Crystal, Space group, Theory, Formation energy relative to the convex hull [meV per atom], Cohesive energy [eV atom⁻¹], Electronic density of states at the Fermi level N(E_F) [per eV per atom], Bare electronic specific heat coefficient γ [mJ/(mol K²)], Volumetric mass density [g/cm³], DFT+SOC formation energy [eV atom⁻¹]
Rh3Bi2Te2, C2/m, r²SCAN+rVV10, 82, 4.23, 0.53, 8.75, 10, -0.242